First-principles data

Formula  Symmetry  Case  Method  Remark  Result
Ba₂YAlSe₅  P1̄, triclinic  Ba on the Y site  r²SCAN+rVV10 with HSE06 band edges  -  zero phonon line (electron capture at charge 0) 1.85 eV; relaxation energy (electron capture at charge 0) 0.66 eV; mean phonon energy (electron capture at charge 0) 19 meV; lower bound on the Huang Rhys factor (electron capture at charge 0) 34.3; classical barrier to nonradiative capture (electron capture at charge 0) 0.55 eV; emission peak if radiative (electron capture at charge 0) 1.20 eV
KLi₃TiO₄  P1̄, triclinic  -  r²SCAN shifted to the HSE06 gap  -  onset of direct absorption at 1 per μm 6.58 eV; computed onset above band gap 0.12 eV; onset of direct absorption at 10 per μm 6.70 eV; direct absorption at 589 nm 0.00 per μm; efficiency of an ideal solar cell 0.5 μm thick by direct absorption 0.0 %
TiV₃S₈  P6₃mc, hexagonal  -  r²SCAN  -  volume 18.4 Å³ per atom
TaMo₄S₁₀  Cm, monoclinic  ultrathin sheet, 2L  rVV10  -  cleavage energy 0.51 J/m²
BAl₄PSb₄  R3m, rhombohedral  -  GGA-PBEsol  -  lowest optical phonon at the zone centre (negative if imaginary) 36.60 cm⁻¹
SrScP  P4/nmm, tetragonal  -  r²SCAN+rVV10  -  mean Bader charge (Sr) 1.03 e; mean Bader charge (Sc) 1.31 e; mean Bader charge (P) -2.34 e
MgSc4Al6O16  Cm  -  HSE  -  computed band gap 6.07 eV
Ti₅CoAs₂  I4/mcm, tetragonal  -  r²SCAN  -  quadrupole coupling size (As) 69.7 MHz; highest NQR line (As) 39.7 MHz
ScHf₂Zr  Imm2, orthorhombic  -  r²SCAN  metallic, and in good metals electrons carry most of the heat  bulk over shear modulus 1.62; longitudinal sound speed 4.35 km/s; transverse sound speed 2.53 km/s; mean sound speed 2.80 km/s; Debye temperature 294 K; minimum lattice thermal conductivity 0.65 W/(m K)
Li₄Mn₃O₈  R3̄m, rhombohedral  -  r²SCAN+U  -  free path beyond which half of the heat is carried at 300 K by the Boltzmann equation in r2SCAN+U 31.5 nm; share of the heat-carrying phonons' scattering that is by four-phonon collisions at 300 K by the Boltzmann equation in r2SCAN+U 5.6 %
Sr2Mg4InSn3  P-4m2  -  r²SCAN  -  electrons per atom (filled shells, Sn 5p) 4.2; band centre from the Fermi level (filled shells, Sn 5p) -2.04 eV
CaMgRh  Pnma, orthorhombic  -  r²SCAN  -  bulk modulus 62 GPa